DFT results

Crystal; Space group; Theory; Result
monoclinic barium bismuthate; C2/m; r²SCAN+rVV10; "conventional cell volume 327.6 Å³; number of formula units Z 4"
Ru4Al3Ge; Pmmm; PET-OMat-S (machine-learned potential); volume of the unit cell (8 atoms) 108.8 Å³
Pd2InGa; P4/mmm; N12; "volume of the unit cell 63.80 Å³; number of formula units Z 1"
MgLa2TiO6; P4/mmm; r2SCAN; unit cell volume (10 atoms) 119.8 Å³